Calculations on copper gold aluminum sulfide (Cu2AuAlS4) (#121) with DFT (r2SCAN) yield a convex hull distance ΔE_hull of 99 meV/atom, a cohesive energy (E_coh) of 3.82 eV per atom, a D(EF) of 0.78 per eV per atom, a γ_band of 14.72 mJ/(mol K²), a density of 5.23 g cm⁻³ and a formation energy with SOC of -0.498 eV per atom.
With r2SCAN+rVV10, we obtain for potassium plutonium hafnium telluride (K2PuHfTe4) (#10) a convex hull distance ΔE_hull of 25 meV/atom, a cohesive energy (E_coh) of 4.03 eV per atom, a D(EF) of 0.47 per eV per atom, a γ_band of 8.88 mJ/(mol K²), a density of 6.24 g cm⁻³ and a formation energy with SOC of -1.226 eV per atom.